DFT results

Formula & Functional & Remark & Result \\
\hline
P4/nmm SnO(001) on I41/a CaZnF4(001) & r2SCAN+rVV10 with HSE06 band edges & - & valence band offset of SnO with respect to CaZnF₄ 5.91 eV; conduction band offset of SnO with respect to CaZnF₄ -1.67 eV \\
Cmc21 Si2N2O(110) on P-3m1 SrMg2N2(10-11) & r2SCAN+rVV10 with HSE06 band edges & - & valence band offset of Si₂N₂O with respect to SrMg₂N₂ -0.84 eV; conduction band offset of Si₂N₂O with respect to SrMg₂N₂ 2.87 eV \\
Pnma SrCaGe(100) on P-3m1 CaI2(0001) & r2SCAN+rVV10 with HSE06 band edges & - & valence band offset of SrCaGe with respect to CaI₂ 3.71 eV; conduction band offset of SrCaGe with respect to CaI₂ 0.284 eV \\
R3m InSe(0001)/Fm-3m PbS(100), lattice match 2 & r2SCAN+rVV10 with HSE06 band edges & - & valence band offset of InSe with respect to PbS -1.18 eV; conduction band offset of InSe with respect to PbS -0.500 eV \\
P-4m2 InGaSb2(001) [zincblende (100)] on P63/mmc BaAgP(10-10) & r2SCAN+rVV10 with HSE06 band edges & - & valence band offset of InGaSb₂ with respect to BaAgP 0.0855 eV; conduction band offset of InGaSb₂ with respect to BaAgP -0.537 eV \\
Ia-3 Sc2O3(100) on R-3m NaTlO2(10-14) & r2SCAN+rVV10 with HSE06 band edges & - & valence band offset of Sc₂O₃ with respect to NaTlO₂ -0.580 eV; conduction band offset of Sc₂O₃ with respect to NaTlO₂ 3.28 eV \\
F-43m InAs(110)/P2₁/m PbTi₃O₇(100) & r2SCAN+rVV10 with HSE06 band edges & - & valence band offset of InAs with respect to PbTi₃O₇ 1.58 eV; conduction band offset of InAs with respect to PbTi₃O₇ -1.41 eV \\
Fm-3m SrF₂(110)/P2₁/m TiS₃(001), lattice match 2 & r2SCAN+rVV10 with HSE06 band edges & - & valence band offset of SrF₂ with respect to TiS₃ -2.93 eV; conduction band offset of SrF₂ with respect to TiS₃ 5.05 eV \\
Fm-3m HfO₂(110)/Pnma SnS(100) & r2SCAN+rVV10 with HSE06 band edges & - & valence band offset of HfO₂ with respect to SnS -2.59 eV; conduction band offset of HfO₂ with respect to SnS 1.62 eV \\
Pmc2₁ ScAlN₂(110) [wurtzite (10-10)]/R-3m KErS₂(10-14) & r2SCAN+rVV10 with HSE06 band edges & 4f levels left out & valence band offset of ScAlN₂ with respect to KErS₂ 0.03 eV; conduction band offset of ScAlN₂ with respect to KErS₂ 1.05 eV \\
P3₁21 GeO₂(10-10)/C2/c BiO₂(100) & r2SCAN+rVV10 with HSE06 band edges & - & valence band offset of GeO₂ with respect to BiO₂ -1.97 eV; conduction band offset of GeO₂ with respect to BiO₂ 1.15 eV \\
Ia-3 Sc2O3(100) on Pca21 ZrO2(100) & r2SCAN+rVV10 with HSE06 band edges & - & valence band offset of Sc₂O₃ with respect to ZrO₂ 0.34 eV; conduction band offset of Sc₂O₃ with respect to ZrO₂ 0.53 eV \\
Fm-3m CaO(100)/I4/mmm Ca₄As₂O(001) & r2SCAN+rVV10 with HSE06 band edges & - & valence band offset of CaO with respect to Ca₄As₂O -2.49 eV; conduction band offset of CaO with respect to Ca₄As₂O 0.961 eV \\
Fm-3m LiCl(100)/Pm-3m SrTiO₃(100) & r2SCAN+rVV10 with HSE06 band edges & - & valence band offset of LiCl with respect to SrTiO₃ -0.817 eV; conduction band offset of LiCl with respect to SrTiO₃ 3.74 eV \\
Fm-3m BaF₂(111)/Pnma Sb₂S₃(100) & r2SCAN+rVV10 with HSE06 band edges & - & valence band offset of BaF₂ with respect to Sb₂S₃ -3.39 eV; conduction band offset of BaF₂ with respect to Sb₂S₃ 3.66 eV \\
Fm-3m AgBr(100) on F-43m ZnSe(100) & r2SCAN+rVV10 with HSE06 band edges & - & valence band offset of AgBr with respect to ZnSe -0.787 eV; conduction band offset of AgBr with respect to ZnSe -1.18 eV \\
P31c Si₃N₄(10-10)/P4mm BaTiO₃(110) & r2SCAN+rVV10 with HSE06 band edges & - & valence band offset of Si₃N₄ with respect to BaTiO₃ 2.16 eV; conduction band offset of Si₃N₄ with respect to BaTiO₃ 5.02 eV \\
Pnma LaAsTe(001)/C2/c MgGeO₃(110) & r2SCAN+rVV10 with HSE06 band edges & - & valence band offset of LaAsTe with respect to MgGeO₃ 4.19 eV; conduction band offset of LaAsTe with respect to MgGeO₃ 0.0643 eV \\
Cmc2₁ Ag₂GeS₃(100)/Fm-3m Cs₂ZrCl₆(111) & r2SCAN+rVV10 with HSE06 band edges & - & valence band offset of Ag₂GeS₃ with respect to Cs₂ZrCl₆ 1.93 eV; conduction band offset of Ag₂GeS₃ with respect to Cs₂ZrCl₆ -1.37 eV \\
F-43m CdSe(110)/I-42d ZnSnAs₂(110) & HSE06 & not checked against measurements & valence band offset of CdSe with respect to ZnSnAs₂ -0.94 eV; conduction band offset of CdSe with respect to ZnSnAs₂ -0.21 eV \\
Fm-3m CaS(100)/P2₁/c La₂SiO₅(10-1) & r2SCAN+rVV10 with HSE06 band edges & - & valence band offset of CaS with respect to La₂SiO₅ 1.75 eV; conduction band offset of CaS with respect to La₂SiO₅ -1.09 eV \\
Cmcm CaSO₄(010)/Fm-3m CaO(100) & r2SCAN+rVV10 with HSE06 band edges & - & valence band offset of CaSO₄ with respect to CaO -2.78 eV; conduction band offset of CaSO₄ with respect to CaO 0.125 eV \\
P4₂/mnm GeO₂(110)/F-43m GaAs(110) & r2SCAN+rVV10 with HSE06 band edges & - & valence band offset of GeO₂ with respect to GaAs -2.50 eV; conduction band offset of GeO₂ with respect to GaAs -0.0580 eV \\
F-43m GaP(110)/P2/c GdTaO₄(001) & r2SCAN+rVV10 with HSE06 band edges & 4f levels left out & valence band offset of GaP with respect to GdTaO₄ 3.46 eV; conduction band offset of GaP with respect to GdTaO₄ 0.0723 eV \\
Fm-3m CaF₂(110)/Fm-3m KF(100), lattice match 2 & r2SCAN+rVV10 with HSE06 band edges & - & valence band offset of CaF₂ with respect to KF -0.487 eV; conduction band offset of CaF₂ with respect to KF 0.606 eV \\
Fm-3m MgS(100)/Fm-3m MgO(100) & r2SCAN+rVV10 with HSE06 band edges & - & valence band offset of MgS with respect to MgO 1.02 eV; conduction band offset of MgS with respect to MgO -1.84 eV \\
I-42d AgInS₂(101)/P2₁/m Zn₃Mo₂O₉(001) & r2SCAN+rVV10 with HSE06 band edges & - & valence band offset of AgInS₂ with respect to Zn₃Mo₂O₉ 1.95 eV; conduction band offset of AgInS₂ with respect to Zn₃Mo₂O₉ -1.00 eV \\
P4₂/mnm GeO₂(100)/I-42d SiO₂(110) & r2SCAN+rVV10 with HSE06 band edges & - & valence band offset of GeO₂ with respect to SiO₂ 0.48 eV; conduction band offset of GeO₂ with respect to SiO₂ -3.60 eV \\
I-4 ZnGa₂Te₄(100)/I-42d AgGaS₂(101) & r2SCAN+rVV10 with HSE06 band edges & - & valence band offset of ZnGa₂Te₄ with respect to AgGaS₂ -0.14 eV; conduction band offset of ZnGa₂Te₄ with respect to AgGaS₂ -0.88 eV \\
P4/nmm LaOCl(001) on F-43m VFeSb(100) & r2SCAN+rVV10 with HSE06 band edges & - & valence band offset of LaOCl with respect to VFeSb -3.62 eV; conduction band offset of LaOCl with respect to VFeSb 0.54 eV \\
P-4m2 AlInAs₂(100) [zincblende (110)]/Cm InGa₃N₄(010) [wurtzite (11-20)] & r2SCAN+rVV10 with HSE06 band edges & - & valence band offset of AlInAs₂ with respect to InGa₃N₄ 1.04 eV; conduction band offset of AlInAs₂ with respect to InGa₃N₄ 0.253 eV \\
P2₁2₁2₁ KAs(010)/P-3m1 MgBr₂(0001), lattice match 2 & r2SCAN+rVV10 with HSE06 band edges & - & valence band offset of KAs with respect to MgBr₂ 5.42 eV; conduction band offset of KAs with respect to MgBr₂ 1.31 eV \\